First-principles data

BaNb3O7N in No. 8 by DFT (r2SCAN) → self-trapped hole level depth 1.37 eV, EST(h⁺) 0.561 eV
Ca2Ti3O8 in No. 12 by DFT (r2SCAN) → self-trapped hole level depth 2.05 eV, EST(h⁺) 0.711 eV
delta-vanadyl phosphate by DFT (r2SCAN) → self-trapped hole level depth 1.57 eV, EST(h⁺) 0.58 eV